Simulation summary

Within HSE06+SOC, electron carriers in antifluorite magnesium silicide is found to have a Seebeck coefficient (1e+18 cm⁻³ doping, 900 K) of -82 uV/K, a Seebeck coefficient (1e+19 cm⁻³ doping, 900 K) of -315 uV/K, a Seebeck coefficient (1e+20 cm⁻³ doping, 900 K) of -237 uV/K and a Seebeck coefficient (1e+21 cm⁻³ doping, 900 K) of -109 uV/K.
Within r2SCAN+SOC, holes in the valence band of α-zirconium tungstate (remark: The holes are so heavy that they may hop rather than move in bands, which the calculation assumes) is found to have a Seebeck coefficient (1e+18 cm⁻³ doping, 900 K) of 817 uV/K, a Seebeck coefficient (1e+19 cm⁻³ doping, 900 K) of 618 uV/K, a Seebeck coefficient (1e+20 cm⁻³ doping, 900 K) of 420 uV/K and a Seebeck coefficient (1e+21 cm⁻³ doping, 900 K) of 218 uV/K.
Within HSE06+SOC, holes in the valence band of Ga3 Ge2 Nb1 O14 Sr3 (No. 150) is found to have a Seebeck coefficient (1e+18 cm⁻³ doping, 900 K) of 822 uV/K, a Seebeck coefficient (1e+19 cm⁻³ doping, 900 K) of 624 uV/K, a Seebeck coefficient (1e+20 cm⁻³ doping, 900 K) of 425 uV/K and a Seebeck coefficient (1e+21 cm⁻³ doping, 900 K) of 226 uV/K.
Electron carriers in SrTa2O6 (strontium metatantalate) (No. 12) was studied in HSE06+SOC, where its Seebeck coefficient (1e+18 cm⁻³ doping, 900 K) equals -746 uV/K, its Seebeck coefficient (1e+19 cm⁻³ doping, 900 K) equals -548 uV/K, its Seebeck coefficient (1e+20 cm⁻³ doping, 900 K) equals -352 uV/K and its Seebeck coefficient (1e+21 cm⁻³ doping, 900 K) equals -172 uV/K.
Within r2SCAN+SOC, holes in the valence band of Ag1 S3 Ta1 (No. 63) (remark: The undoped crystal's own electrons and holes change the coefficient by 10 μV/K or more up to 10¹⁹ per cm³ at 300 K, up to 10²⁰ at 600 K and up to 10²⁰ at 900 K, and the second set's often at heavier doping and lower temperature too. Those values hang on the gap, and on giving electrons and holes the same relaxation time. r2SCAN usually makes a gap too narrow. HSE06 gives these bands a gap of 0.41 eV) is found to have a Seebeck coefficient (1e+18 cm⁻³ doping, 900 K) of 29 uV/K, a Seebeck coefficient (1e+19 cm⁻³ doping, 900 K) of 44 uV/K, a Seebeck coefficient (1e+20 cm⁻³ doping, 900 K) of 127 uV/K and a Seebeck coefficient (1e+21 cm⁻³ doping, 900 K) of 74 uV/K.
Within r2SCAN+SOC, electrons in KBO2 (R-3c) is found to have a Seebeck coefficient (1e+18 cm⁻³ doping, 900 K) of -570 uV/K, a Seebeck coefficient (1e+19 cm⁻³ doping, 900 K) of -373 uV/K and a Seebeck coefficient (1e+20 cm⁻³ doping, 900 K) of -186 uV/K.
Holes in CdPtF6 (R-3) was studied in HSE06+SOC (remark: The holes are so heavy that they may hop rather than move in bands, which the calculation assumes), where its Seebeck coefficient (1e+18 cm⁻³ doping, 900 K) equals 845 uV/K, its Seebeck coefficient (1e+19 cm⁻³ doping, 900 K) equals 647 uV/K, its Seebeck coefficient (1e+20 cm⁻³ doping, 900 K) equals 448 uV/K and its Seebeck coefficient (1e+21 cm⁻³ doping, 900 K) equals 246 uV/K.
Within r2SCAN+SOC, electron carriers in BaGe4O9 (barium tetragermanate) (No. 150) is found to have a Seebeck coefficient (1e+18 cm⁻³ doping, 900 K) of -516 uV/K, a Seebeck coefficient (1e+19 cm⁻³ doping, 900 K) of -320 uV/K and a Seebeck coefficient (1e+20 cm⁻³ doping, 900 K) of -144 uV/K.
Electron carriers in Na1 O2 Tb1 (No. 141) was studied in r2SCAN+SOC, where its Seebeck coefficient (1e+18 cm⁻³ doping, 900 K) equals -603 uV/K, its Seebeck coefficient (1e+19 cm⁻³ doping, 900 K) equals -407 uV/K, its Seebeck coefficient (1e+20 cm⁻³ doping, 900 K) equals -222 uV/K and its Seebeck coefficient (1e+21 cm⁻³ doping, 900 K) equals -85 uV/K.
Within r2SCAN+SOC, electron carriers in GaS (gallium(II) sulfide) (No. 166) is found to have a Seebeck coefficient (1e+18 cm⁻³ doping, 900 K) of -708 uV/K, a Seebeck coefficient (1e+19 cm⁻³ doping, 900 K) of -510 uV/K, a Seebeck coefficient (1e+20 cm⁻³ doping, 900 K) of -315 uV/K and a Seebeck coefficient (1e+21 cm⁻³ doping, 900 K) of -136 uV/K.
Within HSE06+SOC, holes in the valence band of Ca1 Cd1 Pb1 (No. 189) is found to have a Seebeck coefficient (1e+18 cm⁻³ doping, 900 K) of -58 uV/K, a Seebeck coefficient (1e+19 cm⁻³ doping, 900 K) of -58 uV/K, a Seebeck coefficient (1e+20 cm⁻³ doping, 900 K) of -59 uV/K and a Seebeck coefficient (1e+21 cm⁻³ doping, 900 K) of -14 uV/K.
Within r2SCAN+SOC, electron carriers in Ag2 Ba1 Ge1 S1 Te3 (No. 1) (remark: The undoped crystal's own electrons and holes change the coefficient by 10 μV/K or more up to 10¹⁹ per cm³ at 600 K and up to 10¹⁹ at 900 K, and the second set's often at heavier doping and lower temperature too. Those values hang on the gap, and on giving electrons and holes the same relaxation time. r2SCAN usually makes a gap too narrow. HSE06 gives these bands a gap of 0.65 eV) is found to have a Seebeck coefficient (1e+18 cm⁻³ doping, 900 K) of -36 uV/K, a Seebeck coefficient (1e+19 cm⁻³ doping, 900 K) of -134 uV/K, a Seebeck coefficient (1e+20 cm⁻³ doping, 900 K) of -167 uV/K and a Seebeck coefficient (1e+21 cm⁻³ doping, 900 K) of -72 uV/K.
Within HSE06+SOC, holes in the valence band of O7 Si2 Sr1 Zr1 (No. 14) (remark: The holes are so heavy that they may hop rather than move in bands, which the calculation assumes) is found to have a Seebeck coefficient (1e+18 cm⁻³ doping, 900 K) of 788 uV/K, a Seebeck coefficient (1e+19 cm⁻³ doping, 900 K) of 590 uV/K, a Seebeck coefficient (1e+20 cm⁻³ doping, 900 K) of 392 uV/K and a Seebeck coefficient (1e+21 cm⁻³ doping, 900 K) of 196 uV/K.
Within r2SCAN+SOC, holes in the valence band of Ba2 Ca1 Ga2 P4 (No. 12) (remark: The undoped crystal's own electrons and holes change the coefficient by 10 μV/K or more up to 10¹⁹ per cm³ at 600 K and up to 10²⁰ at 900 K, and the second set's often at heavier doping and lower temperature too. Those values, of which some even have their sign reversed, hang on the gap, and on giving electrons and holes the same relaxation time. r2SCAN usually makes a gap too narrow. HSE06 gives these bands a gap of 0.86 eV) is found to have a Seebeck coefficient (1e+18 cm⁻³ doping, 900 K) of -130 uV/K, a Seebeck coefficient (1e+19 cm⁻³ doping, 900 K) of 39 uV/K, a Seebeck coefficient (1e+20 cm⁻³ doping, 900 K) of 314 uV/K and a Seebeck coefficient (1e+21 cm⁻³ doping, 900 K) of 141 uV/K.
Holes in the valence band of ordered ZnTe0.75Se0.25 (No. 215) was studied in HSE06+SOC, where its Seebeck coefficient (1e+18 cm⁻³ doping, 900 K) equals 616 uV/K, its Seebeck coefficient (1e+19 cm⁻³ doping, 900 K) equals 418 uV/K, its Seebeck coefficient (1e+20 cm⁻³ doping, 900 K) equals 229 uV/K and its Seebeck coefficient (1e+21 cm⁻³ doping, 900 K) equals 91 uV/K.
Within r2SCAN+SOC, electron carriers in As1 F7 Zn1 (No. 74) is found to have a Seebeck coefficient (1e+18 cm⁻³ doping, 900 K) of -594 uV/K, a Seebeck coefficient (1e+19 cm⁻³ doping, 900 K) of -396 uV/K, a Seebeck coefficient (1e+20 cm⁻³ doping, 900 K) of -207 uV/K and a Seebeck coefficient (1e+21 cm⁻³ doping, 900 K) of -66 uV/K.
Within HSE06+SOC, electron carriers in ordered Ba3As0.5P1.5 (No. 146) is found to have a Seebeck coefficient (1e+18 cm⁻³ doping, 900 K) of -481 uV/K, a Seebeck coefficient (1e+19 cm⁻³ doping, 900 K) of -287 uV/K and a Seebeck coefficient (1e+20 cm⁻³ doping, 900 K) of -121 uV/K.
Within r2SCAN+SOC, holes in Ba2SrO3 (Immm) is found to have a Seebeck coefficient (1e+18 cm⁻³ doping, 900 K) of 798 uV/K, a Seebeck coefficient (1e+19 cm⁻³ doping, 900 K) of 600 uV/K, a Seebeck coefficient (1e+20 cm⁻³ doping, 900 K) of 402 uV/K and a Seebeck coefficient (1e+21 cm⁻³ doping, 900 K) of 205 uV/K.
Holes in the valence band of antifluorite magnesium plumbide was studied in HSE06+SOC, where its Seebeck coefficient (1e+18 cm⁻³ doping, 900 K) equals -80 uV/K, its Seebeck coefficient (1e+19 cm⁻³ doping, 900 K) equals -77 uV/K, its Seebeck coefficient (1e+20 cm⁻³ doping, 900 K) equals -48 uV/K and its Seebeck coefficient (1e+21 cm⁻³ doping, 900 K) equals 54 uV/K.
Holes in the valence band of Ir1 Nb1 S4 (No. 31) was studied in HSE06+SOC, where its Seebeck coefficient (1e+18 cm⁻³ doping, 900 K) equals -162 uV/K, its Seebeck coefficient (1e+19 cm⁻³ doping, 900 K) equals 376 uV/K, its Seebeck coefficient (1e+20 cm⁻³ doping, 900 K) equals 325 uV/K and its Seebeck coefficient (1e+21 cm⁻³ doping, 900 K) equals 146 uV/K.
Holes in the valence band of dolomite-type BaSn(BO3)2 was studied in r2SCAN+SOC (remark: The holes are so heavy that they may hop rather than move in bands, which the calculation assumes), where its Seebeck coefficient (1e+18 cm⁻³ doping, 900 K) equals 868 uV/K, its Seebeck coefficient (1e+19 cm⁻³ doping, 900 K) equals 670 uV/K, its Seebeck coefficient (1e+20 cm⁻³ doping, 900 K) equals 472 uV/K and its Seebeck coefficient (1e+21 cm⁻³ doping, 900 K) equals 272 uV/K.
Within r2SCAN+SOC, holes in Ba3AsN (P63/mmc) (remark: The undoped crystal's own electrons and holes change the coefficient by 10 μV/K or more up to 10¹⁸ per cm³ at 900 K, and the second set's often at heavier doping and lower temperature too. Those values hang on the gap, and on giving electrons and holes the same relaxation time. r2SCAN usually makes a gap too narrow. HSE06 gives these bands a gap of 1.40 eV) is found to have a Seebeck coefficient (1e+18 cm⁻³ doping, 900 K) of 568 uV/K, a Seebeck coefficient (1e+19 cm⁻³ doping, 900 K) of 390 uV/K, a Seebeck coefficient (1e+20 cm⁻³ doping, 900 K) of 224 uV/K and a Seebeck coefficient (1e+21 cm⁻³ doping, 900 K) of 135 uV/K.
Holes in MoSeS (P-6m2) was studied in r2SCAN+SOC (remark: The undoped crystal's own electrons and holes change the coefficient by 10 μV/K or more up to 10¹⁸ per cm³ at 600 K and up to 10¹⁹ at 900 K, and the second set's often at heavier doping and lower temperature too. Those values hang on the gap, and on giving electrons and holes the same relaxation time. r2SCAN usually makes a gap too narrow. HSE06 gives these bands a gap of 0.97 eV), where its Seebeck coefficient (1e+19 cm⁻³ doping, 900 K) equals 357 uV/K, its Seebeck coefficient (1e+20 cm⁻³ doping, 900 K) equals 281 uV/K and its Seebeck coefficient (1e+21 cm⁻³ doping, 900 K) equals 124 uV/K.
Within r2SCAN+SOC, electron carriers in Be1 Ge1 P2 (No. 122) (remark: The undoped crystal's own electrons and holes change the coefficient by 10 μV/K or more up to 10¹⁸ per cm³ at 900 K, and the second set's often at heavier doping and lower temperature too. Those values hang on the gap, and on giving electrons and holes the same relaxation time. r2SCAN usually makes a gap too narrow. HSE06 gives these bands a gap of 1.58 eV) is found to have a Seebeck coefficient (1e+18 cm⁻³ doping, 900 K) of -602 uV/K, a Seebeck coefficient (1e+19 cm⁻³ doping, 900 K) of -419 uV/K, a Seebeck coefficient (1e+20 cm⁻³ doping, 900 K) of -235 uV/K and a Seebeck coefficient (1e+21 cm⁻³ doping, 900 K) of -110 uV/K.
Within HSE06+SOC, electron carriers in As1 Mg1 P1 Sn1 (No. 9) is found to have a Seebeck coefficient (1e+18 cm⁻³ doping, 900 K) of -436 uV/K, a Seebeck coefficient (1e+19 cm⁻³ doping, 900 K) of -259 uV/K and a Seebeck coefficient (1e+20 cm⁻³ doping, 900 K) of -182 uV/K.
Within HSE06+SOC, electrons in Hg2CdO2(SO4) (P-1) is found to have a Seebeck coefficient (1e+18 cm⁻³ doping, 900 K) of -548 uV/K, a Seebeck coefficient (1e+19 cm⁻³ doping, 900 K) of -351 uV/K and a Seebeck coefficient (1e+20 cm⁻³ doping, 900 K) of -167 uV/K.
Within r2SCAN+SOC, holes in Cd2Zn2Te3Se (C2) is found to have a Seebeck coefficient (1e+18 cm⁻³ doping, 900 K) of 627 uV/K, a Seebeck coefficient (1e+19 cm⁻³ doping, 900 K) of 431 uV/K, a Seebeck coefficient (1e+20 cm⁻³ doping, 900 K) of 242 uV/K and a Seebeck coefficient (1e+21 cm⁻³ doping, 900 K) of 97 uV/K.
Holes in the valence band of behoite (beryllium hydroxide) was studied in r2SCAN+SOC, where its Seebeck coefficient (1e+18 cm⁻³ doping, 900 K) equals 906 uV/K, its Seebeck coefficient (1e+19 cm⁻³ doping, 900 K) equals 708 uV/K, its Seebeck coefficient (1e+20 cm⁻³ doping, 900 K) equals 510 uV/K and its Seebeck coefficient (1e+21 cm⁻³ doping, 900 K) equals 314 uV/K.
Electron carriers in Ge1 Te1 Th1 (No. 139) was studied in r2SCAN+SOC (remark: The undoped crystal's own electrons and holes change the coefficient by 10 μV/K or more up to 10²¹ per cm³ at 300 K, up to 10²¹ at 600 K and up to 10²¹ at 900 K, and the second set's often at heavier doping and lower temperature too. Those values hang on the overlap, and on giving electrons and holes the same relaxation time. r2SCAN can close a real gap. HSE06 gives these bands no gap), where its Seebeck coefficient (1e+18 cm⁻³ doping, 900 K) equals -12 uV/K and its Seebeck coefficient (1e+19 cm⁻³ doping, 900 K) equals -13 uV/K.
Holes in Fe2VAl (Fm-3m) was studied in r2SCAN+SOC (remark: The undoped crystal's own electrons and holes change the coefficient by 10 μV/K or more up to 10¹⁹ per cm³ at 300 K, up to 10²⁰ at 600 K and up to 10²⁰ at 900 K, and the second set's often at heavier doping and lower temperature too. Those values, of which some even have their sign reversed, hang on the gap, and on giving electrons and holes the same relaxation time), where its Seebeck coefficient (1e+18 cm⁻³ doping, 900 K) equals -63 uV/K, its Seebeck coefficient (1e+19 cm⁻³ doping, 900 K) equals -52 uV/K, its Seebeck coefficient (1e+20 cm⁻³ doping, 900 K) equals 65 uV/K and its Seebeck coefficient (1e+21 cm⁻³ doping, 900 K) equals 190 uV/K.
Holes in the valence band of Ba1 O3 Sr2 (No. 164) was studied in HSE06+SOC, where its Seebeck coefficient (1e+18 cm⁻³ doping, 900 K) equals 905 uV/K, its Seebeck coefficient (1e+19 cm⁻³ doping, 900 K) equals 707 uV/K, its Seebeck coefficient (1e+20 cm⁻³ doping, 900 K) equals 509 uV/K and its Seebeck coefficient (1e+21 cm⁻³ doping, 900 K) equals 312 uV/K.
Within r2SCAN+SOC, electron carriers in Mg2 N4 Nb1 Sc1 (No. 10) (remark: The undoped crystal's own electrons and holes change the coefficient by 10 μV/K or more up to 10¹⁸ per cm³ at 600 K and up to 10¹⁹ at 900 K, and the second set's often at heavier doping and lower temperature too. Those values hang on the gap, and on giving electrons and holes the same relaxation time. r2SCAN usually makes a gap too narrow. HSE06 gives these bands a gap of 1.08 eV) is found to have a Seebeck coefficient (1e+18 cm⁻³ doping, 900 K) of -152 uV/K, a Seebeck coefficient (1e+19 cm⁻³ doping, 900 K) of -301 uV/K, a Seebeck coefficient (1e+20 cm⁻³ doping, 900 K) of -181 uV/K and a Seebeck coefficient (1e+21 cm⁻³ doping, 900 K) of -74 uV/K.